monoclinic K₂LiUSe₄ (space group P2/m); r2SCAN+rVV10; ΔE to next VB (same spin) 0.00 eV
monoclinic LaMnO₄ (space group P2₁/c); r2SCAN+U; occupation n_2p per O atom 4.7; occupied O 2p band centre relative to the VBM -3.16 eV
orthorhombic ordered Mg₀.₅Cd₀.₅O (space group Pmmn); DFT-PBEsol; GH 71.78 GPa; Young's modulus E in the Hill approximation 185.8 GPa; νH 0.294; longitudinal wave velocity of the polycrystalline aggregate 6.299 km s⁻¹; isotropic aggregate VS 3.400 km s⁻¹
tetragonal LaTiN₂ (space group P4/nmm); DFT (r2SCAN); La-site Vzz 11.1 ×10²¹ V/m²; η of the EFG at La 0.00; La quadrupolar coupling constant CQ (absolute value) 55.4 MHz; highest nuclear quadrupole resonance frequency of lanthanum 11.9 MHz; Ti-site Vzz 1.86 ×10²¹ V/m²; η of the EFG at Ti 0.00
Mn3FeNi2 (space group P4/mmm), +1.5% biaxial strain in the (110) plane; DFT (r2SCAN); frequency of the lowest Γ-point optical mode (negative values denote imaginary frequencies) 142.8 cm⁻¹
tetragonal InGa₂P₂As (space group I-4m2), at a pressure of 6 GPa; DFT-PBEsol; V/N 21.1 Å³ per atom
cubic Sc2O3 (space group Ia-3), N on O's site next to a vacancy of O; PBE0 (remark: N_O–v_O(+6) may not be converged); complex binding energy (positive if bound) for N_O•••• + v_O•• → (N_O–v_O)•••••• -1.53 eV
CaLaPt8B2 (space group P6/mmm); DFT (r2SCAN); V/N 16.4 Å³ per atom
PaVO5 (space group C2/c); hybrid DFT (HSE06); calculated Eg^dir 4.47 eV; calculated SOC-corrected band gap 4.29 eV
tetragonal Y₂Cu₄InGe₃ (space group P-4m2); DFT (r2SCAN); formation enthalpy -0.49 eV per atom
tetragonal Mg₃WPd₁₂ (space group P4/mmm); DFT (r2SCAN); spectral reflectance R(λ) at 450 nm 58 %; spectral reflectance R(λ) at 550 nm 58 %; spectral reflectance R(λ) at 633 nm 64 %; spectral reflectance R(λ) at 650 nm 65 %
HfZrO4 (space group Pc), Si on Hf's site next to Si on Hf's site, an ordered alloy; hybrid DFT (HSE06) (remark: the host may rearrange around Si_Hf–Si_Hf(+2)); complex binding energy (positive if bound) for Fermi level at the host's own trapped hole's level 0.75 eV
monoclinic P₂TeSe₂ (201) surface (space group C2/m); r2SCAN+rVV10; surface energy 0.19 J/m^2
SrAg2ZnAl (space group Imm2); DFT (r2SCAN); formation enthalpy -0.21 eV per atom
monoclinic W₂O₃I₄ (space group C2/m); r2SCAN+rVV10; volumetric mass density 6.42 g/cm3; signed distance to the hull of all other phases (positive above) 41 meV per atom; cohesive energy 4.56 eV per atom; N(EF) 0.34 per eV per atom
monoclinic C₆H₁₀S₂ (space group P2₁/c); r2SCAN+rVV10; E above hull 161 meV per atom; cohesive energy 4.23 eV per atom; volumetric mass density 1.29 g/cm3